Calculations on cubic samarium(III) oxide (ion: H, by: interstitial, directions: 3) with PBEsol (on a learned potential's structures, which DFT didn't relax again where its forces were small, with any size correction from that potential's own relaxations) yield an Em (H_i, 3D) of 0.94 eV.